DFT results

- Lu in R-3m, no. 166: DFT (r2SCAN) imaginary part of the dielectric constant due to interband transitions at 0.5 eV 51, imaginary part of the dielectric constant due to interband transitions at 0.75 eV 32, imaginary part of the dielectric constant due to interband transitions at 1 eV 25, imaginary part of the dielectric constant due to interband transitions at 1.25 eV 21, imaginary part of the dielectric constant due to interband transitions at 1.5 eV 23, imaginary part of the dielectric constant due to interband transitions at 2 eV 18